Calculated properties

At the HSE06 level, an In-on-Hf substitution next to a La-on-Hf substitution in monoclinic hafnia (remark: the host may rearrange around In_Hf–La_Hf(0)) shows a metastable (−/0) charge transition level above the VBM of 1.34 eV and a metastable (−/0) charge transition level below the CBM of 4.35 eV.
At the BLYP level, Sr2SnSe5 (P21212) shows a theoretical Eg^dir of 0.86 eV.
At the r²SCAN level, Ir2Si3 (P-3m1, trigonal) shows a D_calc of 10.74 g/cm3, a cohesion energy of 6.10 eV atom⁻¹ and a DOS at EF of 0.176 per eV per atom.
According to BEEF-vdW, MoCu2 (P6/mmm, hexagonal) has an electronic density of states near the Fermi level (within about 0.2 eV) of 0.976 states/eV per atom and a mean Fermi speed of 2.861 10⁵ m/s.
At the r²SCAN level, FeZn2 (I41/amd, tetragonal) shows a K0 of 124 GPa.
At the r2SCAN+rVV10 level, HfH2 (101)/cubic ZnS (100) (remark: this method failed a lab check: work of separation) shows a work of interfacial separation of 1.51 J/m2.
According to LDA, AuPS2 (Cm, monoclinic) has a volume per atom of 19.8 A^3/atom.
According to HSE06, the (1 1 0) Fe2Se3S surface (Pm, monoclinic) (2 Se termination above 2 Fe, from the bulk band edges) has an E_vac − E_CBM of 3.72 eV.
According to r²SCAN, Ag4In3Sn2Sb (P3m1) (remark: doubtful) has a c-axis length of 13.51 angstrom.
At the r²SCAN level, Ca3Ni4Ga7 (C2/m) shows an unscreened plasma frequency of 3.75 eV, a r.m.s. Fermi speed of 4.56 ×10⁵ m/s, a ρ0λ product of 17.0 ×10⁻¹⁶ Ω m², a smallest intraband plasma frequency of 2.86 eV, a maximum plasma frequency of 4.79 eV and a ρλ along the most favorable axis of 10.9 ×10⁻¹⁶ Ω m².
According to PET-OMAD-S (machine-learned potential), BeCd2S2Se (I-4m2, tetragonal) has an E_f of -0.67 eV atom⁻¹.
At the r2SCAN+rVV10 with HSE06 band edges level, P-3m1 Ba5Ta4O15(0001) on P-3m1 Mg3Nb6O11(0001) shows a valence band step from the substrate to the film of -3.71 eV and a conduction band step from the substrate to the film of -0.54 eV.
At the r²SCAN level, Mg2RhIrO6 (R3, rhombohedral) shows a largest site-resolved magnetic moment of 0.67 μB, a magnetization of 0.23 T, an absolute value of the spin polarization at EF of 100 % and an energy advantage of parallel spin alignment over the best alternative arrangement of 39 meV per magnetic atom.
According to r2SCAN+rVV10, Os (0001)/wurtzite-type BeO (11−20) (remark: this method failed a lab check: a work of adhesion's change between two substrates) has a work of separation (WoS) of 1.09 J/m2, a work of adhesion (capped at twice the metal surface energy) of 1.09 J/m2 and a wetting angle θ of 134 degrees.
At the r²SCAN level, LiAgRhF6 (P-31c, trigonal) shows an average Bader volume per Li atom of 2.9 Å^3, an average Bader volume per Ag atom of 17.0 Å^3, an average Bader volume per Rh atom of 11.1 Å^3 and an average Bader volume per F atom of 13.7 Å^3.
According to PBEsol+DMFT, Pd3Co (P63/mmc, hexagonal) has a long-time d-shell moment in the paramagnet (maximum over sites) of 1.873 μB and a largest equal-time local magnetic moment of any d shell of 2.014 μB.
At the r²SCAN level, CaNiCuGe2 (I-4m2) shows a 3d orbital population per Ni atom (occupied states) of 8.9, a nickel 3d band centre (filled states only, Fermi level at zero) of -1.88 eV, a 3d orbital population per Cu atom (occupied states) of 9.7, a copper 3d band centre (filled states only, Fermi level at zero) of -3.59 eV, a 4s orbital population per Ge atom (occupied states) of 1.5 and a germanium 4s band centre (filled states only, Fermi level at zero) of -9.00 eV.
At the HSE06 level, KVCl5 (Imm2, orthorhombic) shows a theoretical band gap of 2.71 eV.
At the r²SCAN level, rhodium triphosphide (Im-3, cubic) shows a mean Rh on-site force constant of 319 N/m and a mean P on-site force constant of 235 N/m.
At the r2SCAN+rVV10 level, BaGaBi3 (Pmn21, orthorhombic) shows an absolute value of eQV_zz/h at the gallium nucleus of 11.3 MHz and a highest ν_NQR(Ga) of 6.05 MHz.
According to r2SCAN+rVV10, AgAlTeS (Cc, monoclinic) has an average partial charge on silver by Bader partitioning of 0.31 e, an average partial charge on aluminum by Bader partitioning of 2.19 e, an average partial charge on tellurium by Bader partitioning of -1.11 e and an average partial charge on sulfur by Bader partitioning of -1.39 e.
According to r²SCAN, WRh2Pt2 (C2/m, monoclinic) has a W-site Vzz of 1.59 ×10²¹ V/m², a Rh-site Vzz of -3.46 ×10²¹ V/m² and an EFG asymmetry parameter η at the Rh site of 0.41.
According to EAM (force field), MoPt7 (P-6m2, hexagonal) has a volume per atom of 15.3 A^3/atom.
At the r2SCAN+U level, MgZnNiTi3O9 (P3, trigonal) (at 300 K) shows a phonon frequency at which cumulative κ_lat reaches 50% of the total of 77 1/cm and a phonon frequency at which cumulative κ_lat reaches 90% of the total of 154 1/cm.